Simulation summary

r²SCAN+rVV10 predicts that C14H12F2MnO6 (space group P21/c) has an electron affinity of an isolated layer of 2.92 eV, a net magnetic moment of the monolayer of 0.00 μB per formula unit, a vertical distance between the top and bottom atoms of a layer of 14.42 Å, a repeat distance per layer in the bulk of 14.14 Å and a shortest interlayer contact of 2.45 Å.